Simulation summary

At the DFT (r2SCAN) level, OsPr2NaO6 (P21/c, No. 14) (300 K) shows a median phonon mean free path for heat conduction of 40 nm, a median phonon group velocity (heat-carrying modes) of 2.7 km s⁻¹ and a median phonon scattering time for heat-carrying modes of 14 ps.

At the r2SCAN+U level, MoGaMnO6 (P42nm, No. 102) (600 K) shows a median phonon mean free path for heat conduction of 26 nm, a median phonon group velocity (heat-carrying modes) of 4.2 km s⁻¹ and a median phonon scattering time for heat-carrying modes of 4.7 ps.

At the r2SCAN+rVV10 level, CdCl2-type cadmium bromide (R-3m, No. 166) (300 K) shows a median phonon mean free path for heat conduction of 16 nm, a median phonon group velocity (heat-carrying modes) of 1.6 km s⁻¹ and a median phonon scattering time for heat-carrying modes of 8.8 ps.

At the r2SCAN+rVV10 level, ZnSnSbAs (Cc) (at 600 K) shows a median phonon mean free path for heat conduction of 110 nm, a median phonon group velocity (heat-carrying modes) of 2.1 km s⁻¹ and a median phonon scattering time for heat-carrying modes of 45 ps.

At the r2SCAN+U level, spinel zinc ferrite (Fd-3m, No. 227) (300 K) shows a median phonon mean free path for heat conduction of 170 nm, a median phonon group velocity (heat-carrying modes) of 3.6 km s⁻¹ and a median phonon scattering time for heat-carrying modes of 46 ps.

At the DFT (r2SCAN) level, BaZnBe2(BO3)2F2 (P-3) (at 600 K) shows a median phonon mean free path for heat conduction of 3.9 nm, a median phonon group velocity (heat-carrying modes) of 2.9 km s⁻¹ and a median phonon scattering time for heat-carrying modes of 1.9 ps.

At the DFT (r2SCAN) level, CuTi2O10P2 (P21/c, No. 14) (300 K) shows a median phonon mean free path for heat conduction of 14 nm, a median phonon group velocity (heat-carrying modes) of 3.2 km s⁻¹ and a median phonon scattering time for heat-carrying modes of 4.4 ps.

According to DFT (r2SCAN), TiLuO3Cl (C2/m, No. 12) (600 K) has a median phonon mean free path for heat conduction of 8.4 nm, a median phonon group velocity (heat-carrying modes) of 2.6 km s⁻¹ and a median phonon scattering time for heat-carrying modes of 3.3 ps.

According to DFT (r2SCAN), Be3Al2Si6O18 (P6/mcc) (at 600 K) has a median phonon mean free path for heat conduction of 57 nm, a median phonon group velocity (heat-carrying modes) of 5.0 km s⁻¹ and a median phonon scattering time for heat-carrying modes of 8.7 ps.

According to DFT (r2SCAN), In3AlP4 (P-43m) (at 300 K) has a median phonon mean free path for heat conduction of 430 nm, a median phonon group velocity (heat-carrying modes) of 2.5 km s⁻¹ and a median phonon scattering time for heat-carrying modes of 180 ps.

At the DFT (r2SCAN) level, half-Heusler CoTiAs (F-43m, No. 216) (300 K) shows a median phonon mean free path for heat conduction of 52 nm, a median phonon group velocity (heat-carrying modes) of 3.4 km s⁻¹ and a median phonon scattering time for heat-carrying modes of 15 ps.

At the DFT (r2SCAN) level, copper(III) oxide (Fdd2, No. 43) (300 K) shows a median phonon mean free path for heat conduction of 92 nm, a median phonon group velocity (heat-carrying modes) of 3.3 km s⁻¹ and a median phonon scattering time for heat-carrying modes of 24 ps.

At the DFT (r2SCAN) level, thortveitite (scandium disilicate) (C2/m, No. 12) (600 K) shows a median phonon mean free path for heat conduction of 14 nm, a median phonon group velocity (heat-carrying modes) of 4.2 km s⁻¹ and a median phonon scattering time for heat-carrying modes of 3.0 ps.

At the DFT (r2SCAN) level, Mn2Ge (P63/mmc, No. 194) (600 K) shows a median phonon mean free path for heat conduction of 3.2 nm, a median phonon group velocity (heat-carrying modes) of 2.5 km s⁻¹ and a median phonon scattering time for heat-carrying modes of 1.4 ps.

According to r2SCAN+rVV10, 1T-zirconium ditelluride (300 K) has a median phonon mean free path for heat conduction of 44 nm, a median phonon group velocity (heat-carrying modes) of 1.8 km s⁻¹ and a median phonon scattering time for heat-carrying modes of 19 ps.

According to DFT (r2SCAN), sodium orthotitanate (P-1, No. 2) (300 K) has a median phonon mean free path for heat conduction of 20 nm, a median phonon group velocity (heat-carrying modes) of 3.2 km s⁻¹ and a median phonon scattering time for heat-carrying modes of 5.7 ps.

According to DFT (r2SCAN), Nb4Co5Bi5 (I-4) (at 300 K) has a median phonon mean free path for heat conduction of 100 nm, a median phonon group velocity (heat-carrying modes) of 2.3 km s⁻¹ and a median phonon scattering time for heat-carrying modes of 41 ps.

At the r2SCAN+rVV10 level, Cs3BP2 (C2/c, No. 15) (300 K) shows a median phonon mean free path for heat conduction of 17 nm, a median phonon group velocity (heat-carrying modes) of 1.4 km s⁻¹ and a median phonon scattering time for heat-carrying modes of 11 ps.

At the DFT (r2SCAN) level, AgGeTeO6 (C2/c, No. 15) (600 K) shows a median phonon mean free path for heat conduction of 20 nm, a median phonon group velocity (heat-carrying modes) of 2.8 km s⁻¹ and a median phonon scattering time for heat-carrying modes of 7.1 ps.

At the DFT (r2SCAN) level, CrAuS4 (P2/m, No. 10) (300 K) shows a median phonon mean free path for heat conduction of 82 nm, a median phonon group velocity (heat-carrying modes) of 2.4 km s⁻¹ and a median phonon scattering time for heat-carrying modes of 35 ps.

At the DFT (r2SCAN) level, TiNaRbO3 (C2/c, No. 15) (300 K) shows a median phonon mean free path for heat conduction of 9.0 nm, a median phonon group velocity (heat-carrying modes) of 2.8 km s⁻¹ and a median phonon scattering time for heat-carrying modes of 4.2 ps.

At the r2SCAN+rVV10 level, RuZrI6 (P31m, No. 157) (300 K) shows a median phonon mean free path for heat conduction of 23 nm, a median phonon group velocity (heat-carrying modes) of 1.5 km s⁻¹ and a median phonon scattering time for heat-carrying modes of 13 ps.

At the r2SCAN+rVV10 level, lanthanum diselenide (P21/c, No. 14) (600 K) shows a median phonon mean free path for heat conduction of 8.8 nm, a median phonon group velocity (heat-carrying modes) of 2.0 km s⁻¹ and a median phonon scattering time for heat-carrying modes of 4.0 ps.

At the DFT (r2SCAN) level, RuPSe (P21/c, No. 14) (600 K) shows a median phonon mean free path for heat conduction of 45 nm, a median phonon group velocity (heat-carrying modes) of 3.5 km s⁻¹ and a median phonon scattering time for heat-carrying modes of 12 ps.